crystal	space group	method	result
Ir2Zn3Sn2	P63/mmc	r2SCAN	interband ε2 (3 eV) 12; interband ε2 (5 eV) 8.2
Fe2ErGe2	I4/mmm	r2SCAN	interband ε2 (0.5 eV) 28; interband ε2 (0.75 eV) 27; interband ε2 (1 eV) 28; interband ε2 (1.25 eV) 25; interband ε2 (1.5 eV) 24; interband ε2 (2 eV) 15
TaMn4Zn	F-43m	r2SCAN	interband ε2 (3 eV) 18; interband ε2 (5 eV) 9.8
Ag2Zn4Al3	C2/m	r2SCAN	interband ε2 (3 eV) 11; interband ε2 (5 eV) 2.2